{"formula": "ordered Ge0.375Si0.625", "sg": "Pm", "xc": "GFN1-xTB (tight binding)", "conventional cell volume [Å³]": 182.8, "number of atoms in the cell": 8, "volume per atom [Å³]": 22.85}
{"formula": "Cs2As6Te", "sg": "P-1", "xc": "r²SCAN+rVV10", "conventional cell volume (18 atoms) [Å³]": 660.4, "volume per atom [Å³]": 36.69}
{"formula": "MgZnSSe", "sg": "P3m1", "xc": "WC", "conventional cell volume [Å³]": 89.74, "number of atoms in the cell": 4, "volume per atom [Å³]": 22.44}
{"formula": "ZrGeO4", "sg": "I41/a", "xc": "HSE06", "conventional cell volume (Z = 4) [Å³]": 249.4}